Simulation summary

SbSe2 (#12)
functional: HSE
unit cell volume: 713.8 Å³
number of atoms in the cell: 24

RbCaCoBr5 (C2/c)
functional: r2SCAN+U+rVV10
unit cell volume (32 atoms): 1086 Å³